{"formula": "NZnZr2(001) surface", "sg": "Cmcm, No. 63", "case": "8.8 Å film", "xc": "HSE06 hybrid DFT", "work function [eV]": 3.5}
{"formula": "Co2O4Sr", "sg": "P21/m, No. 11", "xc": "r2SCAN+U", "rms displacement along one axis at 298 K (Sr) [Å]": 0.066, "rms displacement along one axis at 298 K (Co) [Å]": 0.050, "rms displacement along one axis at 298 K (O) [Å]": 0.065}
{"formula": "Bi2Zr(210) surface", "sg": "Pnma, No. 62", "xc": "r2SCAN meta-GGA", "work function [eV]": 4.2}
{"formula": "HfNb6Sn6", "sg": "P6/mmm", "xc": "r2SCAN meta-GGA", "unscreened plasma energy of free electrons [eV]": 2.85, "least unscreened plasma energy over polarisations [eV]": 2.72, "lowest plasmon [eV]": 17.50, "sunlight absorbed by an opaque piece [%]": 44, "daylight through a 10 nm film [%]": 24, "width of hyperbolic range [eV]": 0.00}
{"formula": "K2ZnCr2O8·2H2O", "sg": "C2/c, No. 15", "xc": "r2SCAN meta-GGA", "bulk over shear modulus": 1.92, "longitudinal sound speed [km/s]": 4.56, "transverse sound speed [km/s]": 2.53, "mean sound speed [km/s]": 2.82, "Debye temperature [K]": 365, "minimum lattice thermal conductivity [W/(m K)]": 1.0}
{"formula": "BeGe2MgP4", "sg": "I-4, No. 82", "xc": "TM", "formation energy [eV per atom]": -0.2}
{"formula": "LaOPPd", "sg": "P4/nmm, No. 129", "xc": "r2SCAN meta-GGA", "wavelength (dip in reflectance) [nm]": 700, "reflectance (dip in reflectance) [%]": 12}
{"formula": "Ba2YGaTe5", "sg": "Cmc21", "case": "at 300 K", "xc": "r2SCAN+rVV10", "median speed (heat carriers along the best direction) [km/s]": 1.2, "median lifetime (heat carriers along the best direction) [ps]": 12}
{"formula": "AlPS4", "sg": "P-42c", "case": "at 300 K", "xc": "r2SCAN+rVV10", "median speed (heat carriers along the worst direction) [km/s]": 1.6, "median lifetime (heat carriers along the worst direction) [ps]": 7.0}
{"formula": "AgZn4In", "sg": "F-43m", "xc": "r2SCAN meta-GGA", "nearest neighbours (Zn–Zn) [Å]": 2.58, "nearest neighbours (Ag–Zn) [Å]": 3.04, "nearest neighbours (Zn–In) [Å]": 3.04}
{"formula": "BaY2CuO5", "sg": "Pnma", "xc": "HSE06 hybrid DFT", "calculated least direct gap [eV]": 3.78}
{"formula": "antiperovskite OPbYb3", "xc": "r2SCAN meta-GGA", "colour CIELAB (L*)": 69, "colour CIELAB (a*)": 1, "colour CIELAB (b*)": -2, "colour CIELAB (C*)": 2}
{"formula": "Mn5Si3-type Ti5Si3(0001) on trigonal SrZn2As2(0001)", "xc": "r2SCAN+rVV10", "shortest distance across [Å]": 2.45, "interface dipole [eV]": -1.03}
{"formula": "amorphous Sc2O3", "case": "Zr on Sc's site", "xc": "HSE06 hybrid DFT", "remark": "this method missed its lab check; a learned potential made the glass", "standard deviation over sites of the vertical level above valence band (charge 0 to +1) [eV]": 0.29, "standard deviation over sites of the vertical level above valence band (charge -1 to 0) [eV]": 0.28}
{"formula": "S2Se4TeZn7", "sg": "Cm, No. 8", "xc": "HSE12s", "calculated band gap [eV]": 2.0}
{"formula": "PuNi3-type Ir3Nd", "xc": "r2SCAN meta-GGA", "elastic constant (C11) [GPa]": 319, "elastic constant (C12) [GPa]": 177, "elastic constant (C13) [GPa]": 133, "elastic constant (C33) [GPa]": 375, "elastic constant (C44) [GPa]": 50.3, "elastic constant (C14) [GPa]": 32.0}
{"formula": "MoNiO6Ti", "sg": "P42nm, No. 102", "xc": "HSE06 hybrid DFT", "sizes of the largest moments within atomic spheres (Ni) [μB]": 1.70}
{"formula": "monoclinic CaGa2O4", "xc": "r2SCAN meta-GGA", "energy above hull [meV/atom]": 1, "cohesive energy [eV/atom]": 5.19, "density [g/cm³]": 4.37}
{"formula": "C5P4", "sg": "R3c", "xc": "HSE06+D3(BJ)", "lowest optical phonon at the zone centre (negative if imaginary) [cm⁻¹]": 35.70}
{"formula": "CsCd2Cl5", "sg": "Cmcm", "xc": "HSE06 hybrid DFT", "calculated band gap [eV]": 4.2}
{"formula": "HfMg2Sc3", "sg": "P4/mmm, No. 123", "xc": "PET-MAD-S 1.6 (machine-learned potential)", "shear modulus (Hill average) [GPa]": 24.86, "Young's modulus (Hill average) [GPa]": 64.53, "elastic constant C11 [GPa]": 97.18, "elastic constant C12 [GPa]": 13.19, "elastic constant C13 [GPa]": 47.19, "elastic constant C33 [GPa]": 70.14}
{"formula": "CdI2-type VI2", "sg": "P-3m1", "case": "-3% uniaxial strain along [1-100]", "xc": "rVV10", "lowest optical phonon at the zone centre (negative if imaginary) [cm⁻¹]": 87.22}
{"formula": "Pd2PtZn3", "sg": "P4/mmm, No. 123", "xc": "r2SCAN meta-GGA", "colour CIELAB (L*)": 80, "colour CIELAB (a*)": 0.00, "colour CIELAB (b*)": 7, "colour CIELAB (C*)": 7}
{"formula": "Cu5Pt6Sc", "sg": "P2/m, No. 10", "xc": "r2SCAN meta-GGA", "unscreened plasma energy of free electrons [eV]": 5.11, "least unscreened plasma energy over polarisations [eV]": 4.54, "plasmonic quality −ε1/ε2 at 633 nm": 0.42, "sunlight absorbed by an opaque piece [%]": 34, "daylight through a 10 nm film [%]": 26, "width of hyperbolic range [eV]": 0.00}